| Compound | Space group | Functional | Heat of formation [eV atom⁻¹] |
|---|---|---|---|
| Fe13Sn3 | Pm-3m, #221 | r²SCAN | 0.07 |
| LiAcBi | P4/nmm, #129 | r²SCAN+rVV10 | -0.88 |
| LiCrV(PO4)2F2 | P1, #1 | r²SCAN+U | -2.63 |
| CoPdB2 | Pmc21, #26 | LDA | -0.21 |
| Ba8Mg2Au | C2/m, #12 | r²SCAN | -0.15 |
| TaPd9Al2 | P4/mmm, #123 | r²SCAN | -0.61 |
| Co6Ga5Ge | Cmmm | r²SCAN | -0.15 |
| Sc5GeBi4 | I4/m, #87 | r²SCAN+rVV10 | -0.81 |